First-principles data

We ran HSE06 + SOC on electrons in the conduction band of BaZnOTe (P6$_{3}$mc) and found that its maximum power factor divided by relaxation time at 300 K is 15 ×10¹⁰ W/(m K² s), its maximum power factor divided by relaxation time at 600 K is 44 ×10¹⁰ W/(m K² s) and its maximum power factor divided by relaxation time at 900 K is 78 ×10¹⁰ W/(m K² s).
We ran r2SCAN meta-GGA on CoAl$_{5}$ (I4/mcm) and found that its plasma frequency ω$_{p}$ is 2.64 eV, its rms Fermi velocity ⟨v_F²⟩^(1/2) is 4.10 ×10⁵ m/s, its λ × ρ$_{0}$ is 30.1 ×10⁻¹⁶ Ω m², its smallest principal plasma frequency is 2.14 eV, its ω$_{p}$,max is 2.86 eV and its ρλ along the most favorable axis is 25.8 ×10⁻¹⁶ Ω m².
We ran r2SCAN meta-GGA on a Ga interstitial adjacent to Al on the Ga site in beta-gallium oxide (C2/m) and found that its metastable triple donor level (+3/+2) above E$_{v}$ is 2.79 eV and its metastable double donor level (+2/+1) above E$_{v}$ is 2.63 eV.
When K2Ag2ThS4 (C2/m) (-0.8% uniaxial strain along [100]) is calculated with r2SCAN meta-GGA (remark: without LO-TO splitting), the highest-frequency Γ mode without LO–TO splitting is 285 cm-1.
When K$_{4}$CdP$_{2}$ (R$\bar{3}$m) is calculated with HSE06 hybrid DFT, the computed minimum direct energy gap is 1.54 eV, the computed energy gap including spin-orbit interaction is 1.44 eV, the volumetric mass density is 2.15 g/cm^3 and the formation energy with respect to competing phases is -72 meV per atom.
When TiNiP$_{2}$ (Pnma) is calculated with r2SCAN meta-GGA, the Ti-3d N(E$_{F}$) per eV per Ti atom is 0.70, the Ni-3d N(E$_{F}$) per eV per Ni atom is 0.41 and the P-3p N(E$_{F}$) per eV per P atom is 0.21.
When a (10$\bar{1}$2) slab of NiAs-type magnesium telluride (P6$_{3}$/mmc) (Te-terminated, with 2 Mg beneath) is calculated with r2SCAN+rVV10, the surface energy γ is 0.55 J/m2.
We ran r2SCAN meta-GGA on Ba$_{8}$InGe$_{2}$ (C2/m) and found that its bulk modulus B is 16 GPa.
When electrons in PdV2O6 (C2/c) is calculated with r2SCAN + SOC (remark: The undoped crystal's own electrons and holes change the coefficient by 10 μV/K or more up to 10¹⁸ per cm³ at 600 K and up to 10¹⁹ at 900 K, and the second set's often at heavier doping and lower temperature too. Those values, of which some even have their sign reversed, hang on the gap, and on giving electrons and holes the same relaxation time. r2SCAN usually makes a gap too narrow. HSE06 gives these bands a gap of 1.99 eV), the maximum power factor divided by relaxation time at 300 K is 6.1 ×10¹⁰ W/(m K² s), the maximum power factor divided by relaxation time at 600 K is 10 ×10¹⁰ W/(m K² s) and the maximum power factor divided by relaxation time at 900 K is 12 ×10¹⁰ W/(m K² s).
We ran r2SCAN meta-GGA on Cs$_{2}$CdFe(CN)$_{6}$ (Fm$\bar{3}$m) and found that its bulk modulus B is 54 GPa.
We ran r2SCAN meta-GGA on La$_{2}$Pt$_{3}$InSi$_{4}$ (P$\bar{4}$m2) and found that its ε″ (interband, 3 eV) is 14 and its ε″ (interband, 5 eV) is 8.8.
When FeNiP (P-62m) is calculated with r2SCAN + SOC, the MAE density is 0.87 MJ/m³ and the anisotropy energy E$_{ani}$ is 0.18 meV per magnetic atom.
When Bi3AlMo2O12 (C2/c) is calculated with r2SCAN meta-GGA, the main component V$_{zz}$ of the EFG tensor at Al is 1.91 ×10²¹ V/m², the η of the EFG at Al is 0.33, the magnitude of C$_{Q}$(Al) is 6.78 MHz, the highest nuclear quadrupole resonance frequency of aluminum is 1.99 MHz, the main component V$_{zz}$ of the EFG tensor at Mo is 6.41 ×10²¹ V/m² and the η of the EFG at Mo is 0.27.
When Mg$_{2}$Cu$_{6}$As$_{5}$ (I4/mmm) is calculated with r2SCAN meta-GGA, the plasma frequency ω$_{p}$ is 4.95 eV, the rms Fermi velocity ⟨v_F²⟩^(1/2) is 7.24 ×10⁵ m/s, the λ × ρ$_{0}$ is 15.0 ×10⁻¹⁶ Ω m², the smallest principal plasma frequency is 4.77 eV, the ω$_{p}$,max is 5.03 eV and the ρλ along the most favorable axis is 14.2 ×10⁻¹⁶ Ω m².
We ran r2SCAN meta-GGA on Pd7Se4 (P21212) (at 300 K) and found that its cubic-to-harmonic force ratio in percent at classical thermal displacements is 23, its Γ$_{4ph}$ as a percentage of Γ$_{total}$ for heat-carrying phonons is 9 and its percentage of lattice thermal conductivity from wave-like tunnelling is 25.
We ran r2SCAN+rVV10 on Mo$_{2}$C(111) [Pbcn] deposited on Si$_{2}$N$_{2}$O(110) [Cmc2$_{1}$], fit 2 (remark: this method failed a lab check: work of separation) and found that its work of separation (WoS) is 2.51 J/m2.
We ran r2SCAN meta-GGA on Pt$_{5}$Al$_{2}$Si (Pbam) and found that its plasma frequency ω$_{p}$ is 4.26 eV, its rms Fermi velocity ⟨v_F²⟩^(1/2) is 5.16 ×10⁵ m/s, its λ × ρ$_{0}$ is 15.1 ×10⁻¹⁶ Ω m², its smallest principal plasma frequency is 3.72 eV, its ω$_{p}$,max is 4.73 eV and its ρλ along the most favorable axis is 13.8 ×10⁻¹⁶ Ω m².
When La$_{3}$InS$_{6}$ (P2$_{1}$2$_{1}$2) is calculated with r2SCAN meta-GGA, the average Bader volume of La is 20.7 Å^3, the average Bader volume of In is 16.1 Å^3 and the average Bader volume of S is 27.6 Å^3.
We ran r2SCAN meta-GGA on ScVFe (Imma) and found that its DOS at the Fermi level is 0.51 per eV per atom.
We ran r2SCAN meta-GGA on sodium trisilicate (C2/c) and found that its bulk modulus B is 112 GPa.
We ran r2SCAN meta-GGA on Pt7Ge (Fm-3m) and found that its E$_{form}$ is -0.12 eV/atom.
We ran r2SCAN meta-GGA on CsBiMgTe$_{3}$ (P2$_{1}$/m) and found that its r2SCAN E$_{g}$ w/o SOC is 1.74 eV.
We ran r2SCAN meta-GGA on amorphous Ni44Au31P25 (remark: a learned potential made the glass; the alloy has partly unmixed; not converged) and found that its thermopower at 300 K is 0.2 μV/K.
When TaMoN2 (Pmm2) (Pmm2 order with 50% unlike pairs) is calculated with HSE06 hybrid DFT, the computed electronic band gap is 0.00 eV.